Simulation summary

formula	symmetry	method	result
tetragonal thallium monosulfide	I4/mcm	r2SCAN meta-GGA	unit cell volume 427.7 Å³; number of atoms in the cell 16
Ba4Ag2AsP	P2/m	PET-MAD-S 1.6 (machine-learned potential)	conventional cell volume 309.5 Å³; number of formula units Z 1